silver indium fluoride Ag5InF8 (C2/m, #12)
functional: HSE06
unit cell volume (Z = 2): 471.4 Å³

KSn4P3O12 (F-43c, #219)
functional: r2SCAN+rVV10
unit-cell volume: 2582 Å³
number of formula units Z: 8
volume per atom: 16.14 Å³

BiSbTe3 (Pmn21, #31)
functional: r2SCAN+D3(BJ)
unit cell volume: 688.9 Å³
number of formula units Z: 4

indium aluminum arsenide In2AlAs3 (I-4m2, #119)
functional: PET-OMAD-S (machine-learned potential)
conventional cell volume: 315.9 Å³
number of formula units Z: 2

Zn3MgSeTe3 (R3m, #160)
functional: GGA-PBEsol
unit cell volume (hexagonal axes): 661.8 Å³
number of atoms in the cell: 24

Ba2SrTi3O9 (P4mm)
functional: GGA-PBEsol
unit cell volume (15 atoms): 187.1 Å³

Y2MgPd2 intermetallic (P4/mbm, #127)
functional: r²SCAN
unit cell volume: 222.6 Å³
number of atoms in the cell: 10

cesium strontium bismuth antimonide Cs5Sr2Bi2Sb (I4mm, #107)
functional: PET-OMat-S+D3(BJ) (machine-learned potential)
volume of the unit cell: 987.1 Å³
number of formula units Z: 2

MoAl5 (R-3c)
functional: GGA-PBEsol
volume of the conventional unit cell (hexagonal axes): 546.4 Å³
number of atoms in the cell: 36
volume per atom: 15.18 Å³

scandium bismuth antimonide Sc5BiSb4 (P63/mmc, #194)
functional: r2SCAN+rVV10
cell volume V: 519.6 Å³
number of atoms in the cell: 20

Ag2VPO6 (C2/m)
functional: r²SCAN
unit cell volume: 488.2 Å³
number of atoms in the cell: 40

La6ZnPbC2 (P4/mmm)
functional: SevenNet-l3i5 (machine-learned potential)
conventional cell volume (10 atoms): 287.0 Å³
volume per atom: 28.70 Å³

silver silicide Ag3Si (P63/mmc, #194)
functional: MACE-MPA-0 (machine-learned potential)
cell volume (Z = 2): 136.1 Å³
volume per atom: 17.01 Å³

Ge3Si3N8 (P-6, #174)
functional: optB88-vdW
cell volume: 162.6 Å³
number of formula units Z: 1

CoPtBe2 intermetallic (I4/mmm, #139)
functional: r²SCAN
unit cell volume (16 atoms): 158.7 Å³

SiO2 (I-4, #82)
functional: r²SCAN
unit cell volume: 382.1 Å³
number of atoms in the cell: 24

CoNiF2Cl2 (Cmmm, #65)
functional: GGA-PBEsol
conventional cell volume (Z = 2): 171.0 Å³

GdO (R3m)
functional: GGA-PBEsol
cell volume (hexagonal axes, Z = 3): 112.4 Å³

Cs3SbS4 (I-43m)
functional: r2SCAN+rVV10
cell volume: 579.2 Å³
number of atoms in the cell: 16

GdV2Fe4Ga6 intermetallic (Immm, #71)
functional: r²SCAN
cell volume: 390.5 Å³
number of atoms in the cell: 26

strontium copper oxide SrCu2O2 (I41/amd, #141)
functional: rigid-ion Morse (force field)
remark: doubtful: it relaxed to a cell whose proportions differ from the given one's by over 8%
unit-cell volume (20 atoms): 273.3 Å³

silver copper bromide AgCuBr2 (P-4m2, #115)
functional: r²SCAN
cell volume V: 104.7 Å³
number of formula units Z: 1

bismuth indium telluride BiInTe2 (R-3m, #166)
functional: r2SCAN+rVV10
unit cell volume (hexagonal axes): 395.2 Å³
number of formula units Z: 3

magnesium zinc molybdenum nitride MgZnMo2N4 (P-3m1, #164)
functional: MACE-MPA-0 (machine-learned potential)
unit-cell volume: 80.37 Å³
number of formula units Z: 1